DFT results

## Ba3In2Sr3Zn (space group P-62m)
DFT-r2SCAN results
total magnetic moment per formula unit: 1.77 μ_B

## AlAs4Cd4Li (space group P-42m)
DFT-r2SCAN results
total magnetic moment per formula unit: 0.00 μ_B

## CaNdNiTaO6 (space group P21)
r2SCAN+U results
remark: 4f moments left out
total magnetic moment per formula unit: 0.00 μ_B

## cubic Laves phase Co2Hf
HSE06+D3 results
total magnetic moment per formula unit: 2.11 μ_B